Simulation summary

Sn2AuPd8 (space group No. 12)
functional: PET-OMAD-S (machine-learned potential)
conventional cell volume: 346.1 Å³
number of atoms in the cell: 22